Calculated properties

Crystal	Space group	Theory	Result
LaMo3(BO3)4	R32	r2SCAN+U and HSE06	longitudinal e_max 0.48 C/m2; maximum d_33 over all directions 11.7 pC/N; largest shear component of the piezoelectric strain tensor 32.5 pC/N; hydrostatic d coefficient magnitude 0.0 pC/N; max. longitudinal piezo voltage constant g 103 mV m/N; largest squared electromechanical coupling coefficient for thickness vibration 0.8 %
V3O5F	Pmn21	r2SCAN+U and HSE06	longitudinal e_max 1.23 C/m2; maximum d_33 over all directions 3.8 pC/N; largest shear component of the piezoelectric strain tensor 9.5 pC/N; hydrostatic d coefficient magnitude 2.4 pC/N; max. longitudinal piezo voltage constant g 18.0 mV m/N; largest squared electromechanical coupling coefficient for thickness vibration 2.4 %
AlB12C2	Cm	r2SCAN and HSE06	longitudinal e_max 0.86 C/m2; maximum d_33 over all directions 2.5 pC/N; largest shear component of the piezoelectric strain tensor 5.4 pC/N; hydrostatic d coefficient magnitude 0.8 pC/N; max. longitudinal piezo voltage constant g 18.2 mV m/N; largest squared electromechanical coupling coefficient for thickness vibration 1.3 %
Ag2GaAlSe4	I-4	r2SCAN+rVV10 and r2SCAN	longitudinal e_max 0.29 C/m2; hydrostatic d coefficient magnitude 0.0 pC/N; largest squared electromechanical coupling coefficient for thickness vibration 1.1 %; largest effective transverse piezoelectric coefficient of a clamped film 0.39 C/m2
HfSnTe4	Cmc2_1	r2SCAN+rVV10 and r2SCAN	longitudinal e_max 0.27 C/m2; maximum d_33 over all directions 8.8 pC/N; largest shear component of the piezoelectric strain tensor 18.0 pC/N; hydrostatic d coefficient magnitude 5.2 pC/N; max. longitudinal piezo voltage constant g 74.9 mV m/N; largest squared electromechanical coupling coefficient for thickness vibration 1.8 %
Sr4BiO7	P2_1	r2SCAN and HSE06	longitudinal e_max 0.24 C/m2; maximum d_33 over all directions 1.9 pC/N; largest shear component of the piezoelectric strain tensor 6.3 pC/N; hydrostatic d coefficient magnitude 2.3 pC/N; max. longitudinal piezo voltage constant g 14.1 mV m/N; largest squared electromechanical coupling coefficient for thickness vibration 0.3 %
Mg2ScNbO6	R3	r2SCAN meta-GGA	longitudinal e_max 1.13 C/m2; maximum d_33 over all directions 7.0 pC/N; largest shear component of the piezoelectric strain tensor 14.3 pC/N; hydrostatic d coefficient magnitude 0.8 pC/N; max. longitudinal piezo voltage constant g 37.5 mV m/N; largest squared electromechanical coupling coefficient for thickness vibration 2.5 %
BSeF	R3m	r2SCAN+rVV10 and r2SCAN	longitudinal e_max 0.50 C/m2; maximum d_33 over all directions 10.8 pC/N; largest shear component of the piezoelectric strain tensor 14.5 pC/N; hydrostatic d coefficient magnitude 12.4 pC/N; max. longitudinal piezo voltage constant g 374 mV m/N; largest squared electromechanical coupling coefficient for thickness vibration 12.3 %